First-principles data

formula, symmetry, method, remark, result, expt.
hexagonal Laves phase HfFe2, -, DFT-r2SCAN, -, maximum local moment m_max 2.56 μ_B; magnetic polarization J 0.98 T; magnitude of the spin polarization at the Fermi level 15 %; energy by which FM order is favored over the best competing order 141 meV per magnetic atom, "HfFe2 (MgCu2 type, Fd-3m): saturation moment per atom 0.973 μB"
La8V7WO32, No. 1, DFT-HSE06, the magnetic order is undecided, maximum local moment m_max 0.70 μ_B; magnetic polarization J 0.02 T, -